Simulation summary

cadmium metaborate (CdB$_2$O$_4$) [Cccm, #66], under uniaxial strain of -1.6% in the [100] direction / PBEsol / lowest zone-centre optic mode frequency (negative when imaginary) 43.08 cm^-1 / ⟨ε$_∞$⟩ 3.531 / polarization-averaged long-wavelength refractive index 1.879
V2WMo [Fm-3m] / HSEsol / lowest zone-centre optic mode frequency (negative when imaginary) 190.7 cm^-1
InGa2Al2As5 [I-4m2] / r2SCAN / lowest zone-centre optic mode frequency (negative when imaginary) 53.74 cm^-1
1T-PdS2 [P-3m1] / r2SCAN+D3(BJ) / lowest zone-centre optic mode frequency (negative when imaginary) 257.7 cm^-1